Computed values

CeKMo2O8 (P-3m1, no. 164) by r2SCAN+U -> energy above hull 50 meV/atom, density 3.47 g/cm³
Mg3Se4Sn (I-42m, no. 121) by r2SCAN+rVV10 -> energy above hull 151 meV/atom, cohesive energy 3.54 eV/atom, density 3.68 g/cm³, formation energy with spin-orbit coupling -1.070 eV/atom
Al3FeY2 (R-3m, no. 166) by r2SCAN meta-GGA -> energy above hull 25 meV/atom, cohesive energy 4.37 eV/atom, density 4.48 g/cm³
RbMnI3 (P-1) by r2SCAN+U+rVV10 -> energy above hull 43 meV/atom, density 3.97 g/cm³, formation energy with spin-orbit coupling -1.139 eV/atom